DFT results

Crystal  Symmetry  Case  Functional  Remark  Result
Hf4Ni7Ge6  Im-3m  -  r2SCAN  -  distance to the convex hull 68 meV per atom; E_coh 5.36 eV/atom; DOS(EF) 0.71 per eV per atom; Sommerfeld constant without mass enhancement 28.6 mJ/(mol K²); calculated density 10.71 g/cc; ΔHf (incl. SOC) -0.577 eV/atom
LiNbO3-type MgSnO3  -  -  a learned potential, quasi-harmonic to first order, at constant pressure, without any electrons' part, on a structure that the potential relaxed and DFT didn't  -  constant-pressure heat capacity at room temperature from a machine-learning potential 92.5 J/(mol K)
Ba6Ge5N2  Pmmn  -  r2SCAN  -  distance to the convex hull 0.0 meV per atom; E_coh 3.91 eV/atom; DOS(EF) 0.19 per eV per atom; Sommerfeld constant without mass enhancement 5.9 mJ/(mol K²); calculated density 5.27 g/cc
MnCoC2  Amm2  at 6 GPa  PBEsol+DMFT  -  electronic specific-heat coefficient γ 6.480 mJ/(mol K²)
Sr2NiWO6  I4/m  -  harmonic phonons (r²SCAN+U, with PBEsol+U's Born charges)  -  upper limit over lower limit of the lowest-frequency gap in the r2SCAN+U phonon spectrum (set to 1 without a gap) 1.21; zero-point energy (r2SCAN+U) 60.0 meV per atom; S_vib (298 K, r2SCAN+U) 228 J/(mol K); phonon heat capacity at 298 K in the harmonic approximation (r2SCAN+U) 198 J/(mol K)
Fe2IrAl3  P4/mmm  (110) surface, 8.2 Å film  PBEsol+DMFT  -  electronic specific-heat coefficient γ 76.44 mJ/(mol K²)
Ba7AgSb2O2  I4/mmm  -  r²SCAN+rVV10  -  distance to the convex hull 41 meV per atom; E_coh 4.03 eV/atom; DOS(EF) 0.16 per eV per atom; Sommerfeld constant without mass enhancement 4.6 mJ/(mol K²); calculated density 5.44 g/cc; ΔHf (incl. SOC) -1.530 eV/atom
Dy3NiAlS7  P63  -  r2SCAN  -  phonon entropy Sph(50 K) 36 J/(mol K); phonon entropy Sph(100 K) 114 J/(mol K); phonon entropy Sph(200 K) 256 J/(mol K); phonon entropy Sph(298 K) 358 J/(mol K); phonon entropy Sph(600 K) 556 J/(mol K); phonon entropy Sph(1000 K) 706 J/(mol K)
Ni2In3 alloyed with Ag at 4 of 8 Ni positions  -  -  r2SCAN  -  relative formation volume -6.73 %; formation enthalpy ΔHf -0.1033 eV/atom; E(compound) − E(competing phases) 0.036 eV/atom
Sc3NiZn2  P-3m1  at 12 GPa  PBEsol+DMFT  -  electronic specific-heat coefficient γ 9.186 mJ/(mol K²)
TiRhGa  P-62m  -  r2SCAN  -  distance to the convex hull 3 meV per atom; E_coh 5.13 eV/atom; DOS(EF) 0.29 per eV per atom; Sommerfeld constant without mass enhancement 2.07 mJ/(mol K²); calculated density 8.24 g/cc
HoWC2  Pnma  -  r2SCAN  4f levels left out  distance to the convex hull 0.0 meV per atom; DOS(EF) 0.28 per eV per atom; Sommerfeld constant without mass enhancement 2.60 mJ/(mol K²); calculated density 12.06 g/cc; ΔHf (incl. SOC) -0.408 eV/atom